Calculated properties

Al2BN3 (Pm, no. 6) / DFT (r2SCAN) / volume of the unit cell (Z = 4) 238.6 Å³
potassium nickel vanadium fluoride KNiVF6 (Imma, no. 74) / PBE+U / volume of the unit cell (Z = 4) 566.6 Å³
MoO2 (molybdenum dioxide) (Fm-3m, no. 225) / DFT-PBEsol (remark: doubtful) / volume of the unit cell 117.7 Å³ / number of atoms in the cell 12 / volume per atom 9.805 Å³
Sr2Co2O5 (Ima2) / DFT-PBEsol / volume of the unit cell 453.2 Å³ / number of atoms in the cell 36
beta-magnesium chloride (P-3m1, no. 164) / r2SCAN+rVV10 / volume of the unit cell (Z = 1) 66.24 Å³
intermetallic Hf3Ti2Ir3Cu (P6_3/mcm, no. 193) / DFT (r2SCAN) / volume of the unit cell 305.5 Å³ / number of formula units Z 2
Cr4VWS12 (Amm2) / DFT (r2SCAN) / volume of the unit cell (Z = 2) 657.7 Å³ / volume per atom 18.27 Å³
fcc aluminum / DFT-PBE / volume of the unit cell 65.87 Å³ / number of atoms in the cell 4
intermetallic YNi2Al3 (P6/mmm, no. 191) / MACE-MPA-0 (machine-learned potential) / volume of the unit cell (Z = 1) 95.35 Å³
cubic cesium lead bromide / DFT (r2SCAN) / volume of the unit cell 210.1 Å³ / number of atoms in the cell 5 / volume per atom 42.01 Å³
Al4PSb3 (Pmm2, no. 25) / PET-OMAD-S+D3(BJ) (machine-learned potential) / volume of the unit cell 206.4 Å³ / number of formula units Z 1
intermetallic Au2SnBi2 (P2_1/m, no. 11) / DFT-PBEsol / volume of the unit cell 260.0 Å³ / number of atoms in the cell 10 / volume per atom 26.00 Å³
Pb3Sn2Se5 (I4/mmm) / DFT (r2SCAN) / volume of the unit cell 572.9 Å³ / number of formula units Z 2
MgCrO4 (magnesium chromate) (P-1, no. 2) / DFT (r2SCAN) / volume of the unit cell (Z = 2) 144.2 Å³ / volume per atom 12.02 Å³
intermetallic VCo5Al4 (P4/mmm, no. 123) / DFT (r2SCAN) / volume of the unit cell 115.7 Å³ / number of formula units Z 1
Rb4OF2 (Pbam) / r2SCAN+rVV10 / volume of the unit cell (Z = 2) 331.2 Å³
V2O5 (I4/mmm) / DFT-PBE / volume of the unit cell (Z = 2) 218.6 Å³
intermetallic IrSn2 (Fm-3m, no. 225) / PET-OMAD-S (machine-learned potential) / volume of the unit cell 254.5 Å³ / number of atoms in the cell 12
titanium cobalt nickel silicide Ti4CoNi3Si4 (Pm, no. 6) / PET-OMat-S (machine-learned potential) / volume of the unit cell 157.7 Å³ / number of formula units Z 1 / volume per atom 13.15 Å³
intermetallic Hf2Zn2Ga (Cmmm, no. 65) / PET-MAD-S 1.6 (machine-learned potential) / volume of the unit cell 168.9 Å³ / number of formula units Z 2
ordered AlAs0.25Sb0.75 (Pc, no. 7) / DFT (r2SCAN) / volume of the unit cell 444.1 Å³ / number of atoms in the cell 16
Zn2HfGeO6 (C2/m) / hybrid DFT (HSE06) / volume of the unit cell (Z = 4) 496.4 Å³
TbCuAs2 (P4/nmm) / DFT (r2SCAN) / volume of the unit cell (8 atoms) 149.8 Å³
LaNiSnGe (Cmcm) / PET-OMat-S (machine-learned potential) / volume of the unit cell 348.3 Å³ / number of formula units Z 4
lithium lanthanum nickel fluoride LiLaNi2F8 (I422, no. 97) / PBE+U / volume of the unit cell (24 atoms) 311.3 Å³
cesium potassium sulfide CsKS (F-43m, no. 216) / RPBE / volume of the unit cell (12 atoms) 522.1 Å³
K2PdCl4 (potassium tetrachloropalladate(II)) (P4/mmm, no. 123) / r2SCAN+rVV10 / volume of the unit cell (7 atoms) 196.4 Å³ / volume per atom 28.06 Å³
B27 titanium monosilicide / r2SCAN+D4 / volume of the unit cell (Z = 4) 117.0 Å³ / volume per atom 14.62 Å³
calcium zinc phosphide CaZn2P2 (P-3m1, no. 164) / BLYP / volume of the unit cell (5 atoms) 102.2 Å³
BaIn2Se4 (I422) / DFT (r2SCAN) / volume of the unit cell (14 atoms) 446.3 Å³
zircon-type lanthanum phosphate / DFT-PBE / volume of the unit cell 338.2 Å³ / number of atoms in the cell 24 / volume per atom 14.09 Å³
ZnCs2GeTe4 (C2/c, no. 15) / r2SCAN+rVV10 / volume of the unit cell 2497 Å³ / number of formula units Z 8